formula, theory, volume of the unit cell [Å³], number of formula units Z, volume per atom [Å³]
Zr₂BS MAX phase, DFT (PBEsol), 127.9, 2, 15.99